formula, symmetry, theory, remark, undoped conductivity over relaxation time (300 K) [×10¹⁸ per Ω m s], undoped conductivity over relaxation time (600 K) [×10¹⁸ per Ω m s], undoped conductivity over relaxation time (900 K) [×10¹⁸ per Ω m s]
YbZnSn, "P63mc, no. 186", r2SCAN+SOC, "The undoped crystal's own electrons and holes change the coefficient by 10 μV/K or more up to 10²¹ per cm³ at 300 K, up to 10²¹ at 600 K and up to 10²¹ at 900 K, and the second set's often at heavier doping and lower temperature too. Those values, of which some even have their sign reversed, hang on the overlap, and on giving electrons and holes the same relaxation time. r2SCAN can close a real gap", 80, 130, 170